r2SCAN+rVV10 predicts that SnGe2Se3 [P3m1] has a molar heat capacity at constant volume at 50 K of 72.6 J/(mol K), a molar heat capacity at constant volume at 100 K of 120.0 J/(mol K), a molar heat capacity at constant volume at 200 K of 141.0 J/(mol K), a molar heat capacity at constant volume at 298 K of 145.8 J/(mol K), a molar heat capacity at constant volume at 600 K of 148.8 J/(mol K) and a molar heat capacity at constant volume at 1000 K of 149.4 J/(mol K).

r2SCAN+rVV10 gives SnMnCu2Te4 [I-42m] a molar heat capacity at constant volume at 50 K of 88.8 J/(mol K), a molar heat capacity at constant volume at 100 K of 151.2 J/(mol K), a molar heat capacity at constant volume at 200 K of 184.8 J/(mol K), a molar heat capacity at constant volume at 298 K of 192.8 J/(mol K), a molar heat capacity at constant volume at 600 K of 197.6 J/(mol K) and a molar heat capacity at constant volume at 1000 K of 199.2 J/(mol K).

r2SCAN meta-GGA gives Cs2H6TeO6Cl2 [P21/c] a molar heat capacity at constant volume at 50 K of 94 J/(mol K), a molar heat capacity at constant volume at 100 K of 151 J/(mol K), a molar heat capacity at constant volume at 200 K of 221 J/(mol K), a molar heat capacity at constant volume at 298 K of 267 J/(mol K), a molar heat capacity at constant volume at 600 K of 333 J/(mol K) and a molar heat capacity at constant volume at 1000 K of 366 J/(mol K).

r2SCAN meta-GGA predicts that AlGa2Ag3Se6 [I-4] has a molar heat capacity at constant volume at 50 K of 121 J/(mol K), a molar heat capacity at constant volume at 100 K of 205 J/(mol K), a molar heat capacity at constant volume at 200 K of 265 J/(mol K), a molar heat capacity at constant volume at 298 K of 283 J/(mol K), a molar heat capacity at constant volume at 600 K of 295 J/(mol K) and a molar heat capacity at constant volume at 1000 K of 298 J/(mol K).